We ran DFT (LDA) on Mg2Ge3 (Pnnm) and found that its volume of the conventional unit cell (Z = 2) is 198.9 Å³.